Ca2PdSn in P4/mmm, tetragonal; r2SCAN meta-GGA; orientationally averaged unscreened plasma frequency: 5.443 eV; ω_p (basal plane): 6.280 eV; Drude plasma energy ħω_p along the c axis: 3.162 eV; direction-averaged ρλ: 16.40 10⁻¹⁶ Ω m²; in-plane ρ_0 × λ (⊥ c): 12.51 10⁻¹⁶ Ω m²; ρλ along the c-axis: 43.40 10⁻¹⁶ Ω m²
Ca2Mg3Ag in R-3m; r2SCAN meta-GGA; orientationally averaged unscreened plasma frequency: 5.516 eV; ω_p (basal plane): 5.567 eV; Drude plasma energy ħω_p along the c axis: 5.412 eV; direction-averaged ρλ: 13.34 10⁻¹⁶ Ω m²; in-plane ρ_0 × λ (⊥ c): 12.85 10⁻¹⁶ Ω m²; ρλ along the c-axis: 14.45 10⁻¹⁶ Ω m²